{"compound": "Ba₆BiB₃S₁₂", "space_group": "P2₁/c, monoclinic", "method": "DFT-r2SCAN", "volume of the unit cell (88 atoms) [Å³]": 2292, "volume per atom [Å³]": 26.04}
{"compound": "tetragonal double perovskite Sr₂GaSbO₆", "method": "DFT-r2SCAN", "volume of the unit cell [Å³]": 244.0, "number of atoms in the cell": 20}
{"compound": "osbornite (titanium mononitride)", "method": "RPBE+SOC", "volume of the unit cell (Z = 4) [Å³]": 78.08}
{"compound": "Ge8Si7C", "space_group": "Cm", "method": "MACE-MPA-0 (machine-learned potential)", "volume of the unit cell [Å³]": 650.1, "number of atoms in the cell": 32, "volume per atom [Å³]": 20.31}